Simulation summary

ordered ZnAs0.5P0.5 in Pca21, no. 29 was studied in HSE06 hybrid DFT, where its net magnetic moment μ equals 0.00 μB/atom.
BaCuS2O8 in P-1, no. 2 was studied in r²SCAN+U, where its net magnetic moment μ equals 0.00 μB/atom.
Within r2SCAN meta-GGA, TiMn2Rh in I4/mmm is found to have a net magnetic moment μ of 0.00 μB/atom.
Within r²SCAN+rVV10, Tl3YbSe3 in P21/m is found to have a net magnetic moment μ of 0.00 μB/atom.
Within r2SCAN meta-GGA, AlLiSi7As2 in C2/m, no. 12 is found to have a net magnetic moment μ of 0.00 μB/atom.
AlSb2Se2Cl4 in P-1, no. 2 was studied in r2SCAN meta-GGA, where its net magnetic moment μ equals 0.00 μB/atom.
LiPuO2(AsO4) in P-1 was studied in r2SCAN meta-GGA, where its net magnetic moment μ equals 0.22 μB/atom.
aluminum arsenide in Cmcm, no. 63 was studied in r2SCAN meta-GGA, where its net magnetic moment μ equals 0.00 μB/atom.
Al3Co in Cmcm, no. 63 was studied in r2SCAN meta-GGA, where its net magnetic moment μ equals 0.00 μB/atom.
CaRhSbO6 in P-31c was studied in r2SCAN meta-GGA, where its net magnetic moment μ equals 0.22 μB/atom.
lithium ytterbium oxide in I41/amd, no. 141 was studied in r2SCAN meta-GGA, where its net magnetic moment μ equals 0.25 μB/atom.
Within r²SCAN+U, Ni4B2S6O25 in P-3, no. 147 is found to have a net magnetic moment μ of 0.22 μB/atom.